Calculated properties

Formula	Symmetry	Method	Remark	Result
C8H11N3O6S	P-1	r²SCAN+rVV10	-	formation energy -0.55 eV/atom
Zn$_{20}$Ru$_2$Dy	Fd-3m	r2SCAN	metallic, and in good metals electrons carry most of the heat	bulk over shear modulus 1.74; longitudinal sound speed 4.85 km/s; transverse sound speed 2.77 km/s; mean sound speed 3.08 km/s; Debye temperature 371 K; minimum lattice thermal conductivity 0.95 W/(m K)